First-principles data

compound & symmetry & functional & result \\
\hline
orthorhombic WMoGe$_2$Si$_2$ & Amm2 & HSE06 & volume of the conventional unit cell (12 atoms) 169.0 Å³ \\
tetragonal Ta$_2$TiAlN$_2$ & P4/nmm & PBEsol & volume of the conventional unit cell (12 atoms) 146.8 Å³; volume per atom 12.24 Å³ \\
tetragonal TlSe & - & HSEsol & volume of the conventional unit cell 442.9 Å³; number of formula units Z 8 \\
orthorhombic Hf$_3$Fe & Immm & r2SCAN & volume of the conventional unit cell 152.2 Å³; number of formula units Z 2 \\
Li3RhPa2Se6 & #12 & r2SCAN & volume of the conventional unit cell (Z = 2) 509.8 Å³; volume per atom 21.24 Å³ \\
monoclinic SrCrO$_4$ & P2$_1$/c & PBE & volume of the conventional unit cell 358.6 Å³; number of formula units Z 4 \\
rhombohedral Pt$_2$AgB & R3m & PBEsol & volume of the conventional unit cell (hexagonal axes, 12 atoms) 167.6 Å³ \\
orthorhombic Cs$_2$Ge$_2$Br$_3$I$_3$ & Pmmm & PBE & volume of the conventional unit cell 396.4 Å³; number of formula units Z 1; volume per atom 39.64 Å³ \\
BaCeAgSe3 & Cmcm & r2SCAN+rVV10 & volume of the conventional unit cell 676.1 Å³; number of atoms in the cell 24 \\
cubic CuAuSn & F$\bar{4}$3m & r2SCAN & volume of the conventional unit cell (Z = 4) 240.3 Å³; volume per atom 20.02 Å³ \\
rhombohedral ScZrP$_2$ & R$\bar{3}$m & MACE-MPA-0 (machine-learned potential) & volume of the conventional unit cell (hexagonal axes) 219.9 Å³; number of atoms in the cell 12 \\
B3AsO6 & C2/c & r2SCAN & volume of the conventional unit cell 1016 Å³; number of formula units Z 8; volume per atom 12.70 Å³ \\
BaMgSn2O6 & P4/mmm & r2SCAN & volume of the conventional unit cell (10 atoms) 133.3 Å³ \\
orthorhombic BaZrO$_3$ & Imma & MACE-MPA-0 (machine-learned potential) & volume of the conventional unit cell 308.2 Å³; number of atoms in the cell 20 \\
A7 Sb & - & PET-MAD-S 1.6 (machine-learned potential) & volume of the conventional unit cell (hexagonal axes) 190.1 Å³; number of atoms in the cell 6 \\
MgCu23Al8 & Fm-3m & r2SCAN & volume of the conventional unit cell 1573 Å³; number of formula units Z 4 \\